Computed values

tetragonal ScGeO(100) slab in P4/nmm by DFT (r2SCAN) -> workfunction 3.75 eV
MoB in I41/amd, (101) surface, ending in Mo over B and Mo by DFT (r2SCAN) -> workfunction 3.74 eV
zinc thioindate (ZnIn2S4), Pb atom occupying an In lattice site (4-fold site) in a sheet, 1 in 8 by DFT-PBEsol (remark: doubtful) -> workfunction 5.70 eV
LaPt4In in F-43m, (110) surface, ending in LaPt2In over 2 Pt by DFT (r2SCAN) -> workfunction 3.36 eV
orthorhombic SrBaGe2(010) slab in Pmc2_1, 18.8 Å film by PBEsol+D3(BJ) -> workfunction 2.52 eV
cubic Cu3YO4(111) slab in Pm-3n, terminated by Cu3O4 over Y by DFT (r2SCAN) -> workfunction 4.99 eV
orthorhombic AlGa2Ru3(010) slab in Cmmm, 19.0 Å film by DFT-PBEsol -> workfunction 4.76 eV
rhombohedral Y8SiSe4S3(10-11) slab in R-3m, terminated by half a plane of Se2S2 over 2 Y by DFT (r2SCAN) -> workfunction 4.35 eV
orthorhombic CuPrGe2(001) slab in Cmcm by r2SCAN+rVV10 -> workfunction 3.91 eV
tetragonal Ru2LaGe2(103) slab in I4/mmm, terminated by Ru over Ge by DFT (r2SCAN) -> workfunction 3.97 eV
monoclinic SnPt2Ca2(11-1) slab in C2/c by r2SCAN+rVV10 -> workfunction 3.39 eV
orthorhombic Sn3Fe2Mn(110) slab in Cmmm by DFT (r2SCAN) -> workfunction 4.33 eV
WOs2C2 in P63/mmc, (0001) surface by DFT (r2SCAN) -> workfunction 5.15 eV
orthorhombic Nb4SiC2(023) slab in Cmcm by DFT (r2SCAN) -> workfunction 3.75 eV
tetragonal Ga2CuPtSr(100) slab in P4/nmm, terminated by Ga2CuPtSr over Ga2CuPtSr by DFT (r2SCAN) -> workfunction 3.72 eV
hexagonal SnDyLi(0001) slab in P6_3mc, terminated by half a plane of Dy over Li by DFT (r2SCAN) -> workfunction 2.35 eV
tetragonal RuMnYSi2(001) slab in I-4m2, terminated by half a plane of Y over Si by DFT (r2SCAN) -> workfunction 2.47 eV
orthorhombic GaLaO(171) slab in Cmcm by DFT (r2SCAN) -> workfunction 2.59 eV
tetragonal AuPdSc2(110) slab in P4/mmm, 7.0 Å film by hybrid DFT (HSE06) -> workfunction 3.48 eV
Y2RuZn4 in P4/nmm, (100) surface, ending in 2 Zn over Y2Ru by DFT (r2SCAN) -> workfunction 3.95 eV
tetragonal AuPt2Hf(110) slab in P4/mmm, 4.9 Å film by DFT (r2SCAN) (remark: doubtful) -> workfunction 4.62 eV
CaFeAl4 in Pmma, (001) surface by DFT (r2SCAN) -> workfunction 3.15 eV
trigonal CoFe5(0001) slab in P-3m1, terminated by Fe over Co by DFT (r2SCAN) -> workfunction 4.11 eV
CaZn2Sn2 in I4/mmm, (100) surface, 9.0 Å film by WC -> workfunction 3.62 eV
tetragonal yttrium palladium borocarbide (YPd2B2C) in I4/mmm, (001) facet, terminated by B over 2 Pd by DFT (r2SCAN) -> workfunction 5.47 eV
cubic TlNi6Y12(211) slab in Im-3 by DFT (r2SCAN) -> workfunction 3.08 eV
monoclinic Mo2VS4(100) slab in C2/m, terminated by S over Mo by DFT (r2SCAN) -> workfunction 4.83 eV
orthorhombic Al5Co6Si(001) slab in Cmmm, terminated by half a plane of Al over 3 Co by DFT (r2SCAN) -> workfunction 4.10 eV
hexagonal MnTaGe(10-10) slab in P-62m, terminated by half a plane of Mn over MnTaGe by DFT (r2SCAN) -> workfunction 4.04 eV
rhombohedral Ag2Au2Mg3(11-20) slab in R-3m, 9.2 Å film by DFT (r2SCAN) -> workfunction 4.15 eV
monoclinic SnPd6Mg5(001) slab in P2/m, 6.6 Å film by r2SCAN+rVV10 -> workfunction 4.27 eV
cubic CuZr4Se4S4(001) slab in F-43m, 15.6 Å film by DFT (LDA) -> workfunction 4.93 eV